Computed values

crystal & space group & method & shear modulus μ [GPa] & Young's modulus [GPa] & Poisson ratio & D$_{calc}$ [g cm⁻³] & bulk modulus (K) [GPa] & universal anisotropy \\
\hline
LaMgNi2Zn2 & P-3m1 & r2SCAN meta-GGA & 34.7 & 91.7 & 0.32 & 6.46 & 83.9 & 0.35 \\